AgCu2Sc3Se6 (C2/m)
functional: r2SCAN's bands fitted to HSE06's (with spin-orbit coupling)
band gap of the bands used, in HSE06 with spin-orbit coupling: 1.62 eV

SnTe (tin monotelluride) (Pnma), temperature: 600, bands: hse06, carriers: electrons, doping: 19
functional: r2SCAN's bands fitted to HSE06's (with spin-orbit coupling)
band gap of the bands used, in HSE06 with spin-orbit coupling: 0.37 eV